Simulation summary

DFT-r2SCAN gives Mg4IrZn2 (R-3m) a unit cell volume (hexagonal axes) of 374.4 Å³ and a number of atoms in the cell of 21. DFT-HSE06 gives Na2Ga2GeSn (P-6m2) a conventional cell volume of 128.3 Å³ and a number of formula units Z of 1. DFT-r2SCAN predicts that Hf5ZrGa3O3 (Cm) has a cell volume of 369.7 Å³ and a number of atoms in the cell of 24. DFT-r2SCAN predicts that YbRh6Si4 (P-6m2) has a volume of the conventional unit cell (Z = 1) of 157.6 Å³. DFT-r2SCAN gives BaCoAsO6 (P312) a unit cell volume (9 atoms) of 120.4 Å³. MACE-MPA-0 (machine-learned potential) predicts that FeIr3 (R-3m) has a cell volume V (hexagonal axes) of 168.4 Å³, a number of formula units Z of 3 and a volume per atom of 14.03 Å³. SevenNet-0 (machine-learned potential) predicts that CoAuSn4 (R-3m) has a volume of the conventional unit cell (hexagonal axes) of 412.6 Å³, a number of formula units Z of 3 and a volume per atom of 22.92 Å³. rigid-ion Morse (force field) gives LiNbO3-type zinc metatitanate a unit-cell volume (hexagonal axes) of 303.4 Å³ and a number of formula units Z of 6. DFT (LDA) predicts that Ge4S2SeTe (Cm) has a unit cell volume of 341.1 Å³ and a number of atoms in the cell of 16. SCAN predicts that InGaSb2N4 (Pm) has a unit-cell volume of 132.5 Å³ and a number of formula units Z of 1. r2SCAN-L gives Cu3Ti (Fm-3m) a cell volume V (16 atoms) of 205.8 Å³. r2SCAN+rVV10 predicts that MoPd6Zn (P4/mmm) has a volume of the unit cell (8 atoms) of 116.1 Å³. rVV10 predicts that RuN3O3Cl (P63mc) has a cell volume V of 277.6 Å³, a number of formula units Z of 2 and a volume per atom of 17.35 Å³. DFT-r2SCAN predicts that AgDyO2 (I41/amd) has a unit-cell volume (Z = 4) of 229.7 Å³. DFT-r2SCAN predicts that RuCd2 (I4/mcm) has a unit-cell volume (Z = 4) of 230.3 Å³ and a volume per atom of 19.19 Å³. B3LYP predicts that Ta3N3SeS2 (C2/m) has a conventional cell volume of 869.8 Å³ and a number of atoms in the cell of 36.